[r2SCAN] RhGeTe in P21/c: Te 5s electron count per atom (filled states) = 1.7, Te 5s-band center vs. VBM (occupied states) = -11.68 eV, Te 5p electron count per atom (filled states) = 4.0, Te 5p-band center vs. VBM (occupied states) = -3.42 eV
[r2SCAN] AlZr2N MAX phase: Zr 4d electron count per atom (filled states) = 2.8, Zr 4d-band center vs. EF (occupied states) = -2.67 eV, Al 3p electron count per atom (filled states) = 2.2, Al 3p-band center vs. EF (occupied states) = -2.38 eV, N 2p electron count per atom (filled states) = 4.0, N 2p-band center vs. EF (occupied states) = -5.25 eV
[r2SCAN] Y2Ce3LaN6 in C2/m: La 5d electron count per atom (filled states) = 1.5, La 5d-band center vs. EF (occupied states) = -2.75 eV, La 4f electron count per atom (filled states) = 0.2, La 4f-band center vs. EF (occupied states) = -2.50 eV, Ce 5d electron count per atom (filled states) = 1.6, Ce 5d-band center vs. EF (occupied states) = -2.98 eV
[r2SCAN+rVV10] C2H6BaN8O4 in C2/c: Ba 5p electron count per atom (filled states) = 6.0, Ba 5p-band center vs. VBM (occupied states) = -10.76 eV, C 2p electron count per atom (filled states) = 1.9, C 2p-band center vs. VBM (occupied states) = -6.54 eV, O 2p electron count per atom (filled states) = 4.9, O 2p-band center vs. VBM (occupied states) = -3.72 eV
[r2SCAN] Sr3Rh4Sb4 in I-43m: Rh 4d electron count per atom (filled states) = 8.6, Rh 4d-band center vs. EF (occupied states) = -2.77 eV, Sb 5s electron count per atom (filled states) = 1.6, Sb 5s-band center vs. EF (occupied states) = -10.26 eV, Sb 5p electron count per atom (filled states) = 3.8, Sb 5p-band center vs. EF (occupied states) = -3.64 eV
[r2SCAN] CdRhCsH6 in P312: H 1s electron count per atom (filled states) = 1.3, H 1s-band center vs. VBM (occupied states) = -2.70 eV
[r2SCAN] Ta3WRu2 in P4/mmm: Ta 5d electron count per atom (filled states) = 3.8, Ta 5d-band center vs. EF (occupied states) = -3.36 eV, W 5d electron count per atom (filled states) = 5.1, W 5d-band center vs. EF (occupied states) = -2.68 eV, Ru 4d electron count per atom (filled states) = 7.3, Ru 4d-band center vs. EF (occupied states) = -3.59 eV
[r2SCAN] PtAc2RaO5 in P4/mbm: Pt 5d electron count per atom (filled states) = 8.3, Pt 5d-band center vs. VBM (occupied states) = -2.47 eV, Ac 6d electron count per atom (filled states) = 1.1, Ac 6d-band center vs. VBM (occupied states) = -3.28 eV, Ac 5f electron count per atom (filled states) = 0.5, Ac 5f-band center vs. VBM (occupied states) = -2.69 eV
[r2SCAN] LiLaTl2 in Fm-3m: Tl 6p electron count per atom (filled states) = 2.0, Tl 6p-band center vs. EF (occupied states) = -1.62 eV
[r2SCAN] K2TeF6 in P31c: F 2p electron count per atom (filled states) = 5.7, F 2p-band center vs. VBM (occupied states) = -3.02 eV
[r2SCAN] Os3Sc2Pa in P-3m1: Os 5d electron count per atom (filled states) = 7.0, Os 5d-band center vs. EF (occupied states) = -2.55 eV
[r2SCAN] YbRa2SbO6 in Fm-3m: Sb 5p electron count per atom (filled states) = 1.1, Sb 5p-band center vs. VBM (occupied states) = -4.31 eV, O 2p electron count per atom (filled states) = 5.1, O 2p-band center vs. VBM (occupied states) = -1.89 eV
[r2SCAN+U+rVV10] CrCdK2Cl6 in P21/c: K 3p electron count per atom (filled states) = 6.0, K 3p-band center vs. VBM (occupied states) = -13.36 eV, Cd 4d electron count per atom (filled states) = 10, Cd 4d-band center vs. VBM (occupied states) = -8.88 eV, Cr 3d electron count per atom (filled states) = 4.6, Cr 3d-band center vs. VBM (occupied states) = -2.17 eV
[r2SCAN+rVV10] GaNa3Se3 in P21/c: Ga 4s electron count per atom (filled states) = 1.0, Ga 4s-band center vs. VBM (occupied states) = -6.78 eV, Ga 4p electron count per atom (filled states) = 1.9, Se 4p electron count per atom (filled states) = 4.9, Se 4p-band center vs. VBM (occupied states) = -1.28 eV
[r2SCAN+rVV10] La6Sb5As in C2/m: La 5d electron count per atom (filled states) = 1.9, La 4f electron count per atom (filled states) = 0.2, La 4f-band center vs. EF (occupied states) = -1.16 eV, Sb 5s electron count per atom (filled states) = 1.5, Sb 5s-band center vs. EF (occupied states) = -8.42 eV, Sb 5p electron count per atom (filled states) = 3.8
[r2SCAN] Ru2CeCP in Cmcm: Ce 5d electron count per atom (filled states) = 2.3, Ce 4f electron count per atom (filled states) = 1.1, Ce 4f-band center vs. EF (occupied states) = -0.70 eV, Ru 4d electron count per atom (filled states) = 7.2, Ru 4d-band center vs. EF (occupied states) = -3.24 eV, C 2p electron count per atom (filled states) = 2.9
[r2SCAN] Ti6Pd7Al16 in Fm-3m: Ti 3d electron count per atom (filled states) = 2.9, Ti 3d-band center vs. EF (occupied states) = -1.43 eV, Pd 4d electron count per atom (filled states) = 9.3, Pd 4d-band center vs. EF (occupied states) = -4.79 eV, Al 3p electron count per atom (filled states) = 2.3, Al 3p-band center vs. EF (occupied states) = -3.94 eV
[r2SCAN+rVV10] Rb4Br3F in P2/c: Rb 4p electron count per atom (filled states) = 6.0, Rb 4p-band center vs. VBM (occupied states) = -8.91 eV, Br 4p electron count per atom (filled states) = 5.8, Br 4p-band center vs. VBM (occupied states) = -0.56 eV, F 2p electron count per atom (filled states) = 5.8, F 2p-band center vs. VBM (occupied states) = -1.33 eV
[r2SCAN+rVV10] WTeSe3Br in P-1: W 5d electron count per atom (filled states) = 5.0, Te 5s electron count per atom (filled states) = 1.9, Te 5s-band center vs. VBM (occupied states) = -10.70 eV, Te 5p electron count per atom (filled states) = 3.7, Te 5p-band center vs. VBM (occupied states) = -2.90 eV, Se 4p electron count per atom (filled states) = 4.1
[r2SCAN] AlAgAu2 in Imm2: Au 5d electron count per atom (filled states) = 9.7, Au 5d-band center vs. EF (occupied states) = -5.09 eV, Ag 4d electron count per atom (filled states) = 9.8, Ag 4d-band center vs. EF (occupied states) = -5.20 eV, Al 3p electron count per atom (filled states) = 2.5, Al 3p-band center vs. EF (occupied states) = -4.32 eV
[r2SCAN+rVV10] HfCe2Cs2Se6 in C2/m: Cs 5p electron count per atom (filled states) = 6.0, Cs 5p-band center vs. VBM (occupied states) = -9.47 eV, Ce 5d electron count per atom (filled states) = 1.7, Ce 4f electron count per atom (filled states) = 1.2, Ce 4f-band center vs. VBM (occupied states) = -0.22 eV, Hf 5d electron count per atom (filled states) = 2.5
[r2SCAN] AgBi(SO4)2 in R-3: Ag 4d electron count per atom (filled states) = 10, Ag 4d-band center vs. VBM (occupied states) = -0.65 eV, Bi 6s electron count per atom (filled states) = 1.9, Bi 6s-band center vs. VBM (occupied states) = -8.57 eV, Bi 6p electron count per atom (filled states) = 1.1, Bi 6p-band center vs. VBM (occupied states) = -5.62 eV
[r2SCAN] ScBiNa2S4 in P2/m: Bi 6s electron count per atom (filled states) = 2.0, Bi 6s-band center vs. VBM (occupied states) = -9.71 eV, Bi 6p electron count per atom (filled states) = 2.1, Sc 3d electron count per atom (filled states) = 1.5, S 3p electron count per atom (filled states) = 4.9, S 3p-band center vs. VBM (occupied states) = -2.20 eV
[r2SCAN] La3Sc7Pt4 in C2/m: La 5d electron count per atom (filled states) = 2.5, La 5d-band center vs. EF (occupied states) = -1.64 eV, La 4f electron count per atom (filled states) = 0.1, La 4f-band center vs. EF (occupied states) = -1.64 eV, Sc 3d electron count per atom (filled states) = 1.8, Sc 3d-band center vs. EF (occupied states) = -1.57 eV